According to GGA-PBEsol, orthorhombic SrSn (Cmcm) has a volume of the unit cell of 269.4 Å³, a number of atoms in the cell of 8 and a volume per atom of 33.68 Å³.
At the r2SCAN+rVV10 level, tetragonal AgScTe2 (P-42_1m) shows a conventional cell volume (Z = 2) of 211.1 Å³ and a volume per atom of 26.39 Å³.
According to r²SCAN, orthorhombic HgZnSe2 (Pna2_1) has a volume of the conventional unit cell (16 atoms) of 413.9 Å³.
At the r²SCAN level, tetragonal SeO2 (P4_12_12) shows a cell volume V of 176.4 Å³ and a number of formula units Z of 4.
At the r²SCAN level, rhombohedral NaCa2C6S2 (R3m) shows a cell volume (hexagonal axes) of 508.2 Å³, a number of formula units Z of 3 and a volume per atom of 15.40 Å³.
At the r²SCAN level, orthorhombic WMo (Ama2) shows a unit-cell volume (16 atoms) of 257.2 Å³ and a volume per atom of 16.07 Å³.
At the GGA-PBE level, trigonal In8P2As3Sb3 (P3m1) shows a cell volume V of 500.7 Å³, a number of formula units Z of 1 and a volume per atom of 31.29 Å³.
According to r²SCAN, monoclinic Pd4Ag2Au3 (C2/m) has a volume of the conventional unit cell (18 atoms) of 292.1 Å³.
According to GGA-PBE, CrFeCN (P3m1) has a unit cell volume (4 atoms) of 38.61 Å³.
According to PBEsol+D3, CaMgTeSO8 (P3m1) has a volume of the unit cell of 165.1 Å³, a number of formula units Z of 1 and a volume per atom of 13.76 Å³.
According to PET-OMat-S (machine-learned potential), orthorhombic Ag2HgSnSe2Te2 (Fmm2) has a volume of the conventional unit cell of 1025 Å³ and a number of formula units Z of 4.
According to r²SCAN, cubic SrZn2 (Fd-3m) has a unit cell volume (24 atoms) of 535.9 Å³.
At the GFN1-xTB (tight binding) level, rhombohedral GeSi4C5 (R3m) shows a unit cell volume (hexagonal axes, 30 atoms) of 344.0 Å³ and a volume per atom of 11.47 Å³.
At the PBE0 level, tetragonal KAgC2 (P4/mmm) shows a unit cell volume of 98.89 Å³ and a number of atoms in the cell of 4.
At the r²SCAN level, rhombohedral V4Cr (R-3m) shows a unit cell volume (hexagonal axes, Z = 3) of 193.9 Å³.
According to HSE06, monoclinic FeCo2Pt5Ni2 (P2/m) has a unit cell volume (10 atoms) of 140.1 Å³ and a volume per atom of 14.01 Å³.